| Crystal | Space group | System | Method | Result |
|---|---|---|---|---|
| MnHP2O7 | P21/c | (001) surface, ending in Mn over HO4, from the bulk band edges | r2SCAN+U | surface electron affinity χ 5.90 eV |
| orthorhombic FeSbO₄ | Cmmm, no. 65 | - | r2SCAN+U, with HSE06's ε∞ | maximum phonon frequency ω_max at Γ (with NAC) 794 cm-1 |
| monoclinic VKRbCl₆ | C2, no. 5 | - | r2SCAN+U+rVV10 | theoretical energy band gap 1.06 eV |
| α-BeO | - | defect pair of a F substitutional on O and a missing O atom (F_O–v_O) | HSE06 | metastable triple donor level (+2/+3) above Ev 3.66 eV; metastable triple donor level (+2/+3) below Ec 5.91 eV; metastable double donor level (+1/+2) above Ev 3.27 eV; metastable double donor level (+1/+2) below Ec 6.30 eV |
| monoclinic Cu(C₄H₄N₂)(SCN) | P2₁, no. 4 | positive charge carriers (holes) | r2SCAN with spin–orbit coupling | thermopower S with 1e+18 carriers/cm³ at 600 K 745 uV/K; thermopower S with 1e+19 carriers/cm³ at 600 K 546 uV/K; thermopower S with 1e+20 carriers/cm³ at 600 K 348 uV/K; thermopower S with 1e+21 carriers/cm³ at 600 K 149 uV/K |
| rhombohedral AgSbTe₂ | R-3m, no. 166 | positive charge carriers (holes) | HSE06 with spin–orbit coupling | thermopower S with 1e+18 carriers/cm³ at 900 K 19 uV/K; thermopower S with 1e+19 carriers/cm³ at 900 K 20 uV/K; thermopower S with 1e+20 carriers/cm³ at 900 K 34 uV/K; thermopower S with 1e+21 carriers/cm³ at 900 K 80 uV/K |
| hexagonal GaRh₂Ca | P6₃/mmc, no. 194 | - | r2SCAN | PDOS(EF) of calcium 3d orbitals per eV per atom of Ca 0.18; PDOS(EF) of rhodium 4d orbitals per eV per atom of Rh 0.56; PDOS(EF) of gallium 4s orbitals per eV per atom of Ga 0.059; PDOS(EF) of gallium 4p orbitals per eV per atom of Ga 0.28 |
| orthorhombic ZnCu₂SiS₂Se₂ | Fmm2, no. 42 | - | HSE06 | wavenumber of the lowest-lying optical phonon at the Brillouin zone centre (negative if imaginary) 72.14 cm-1 |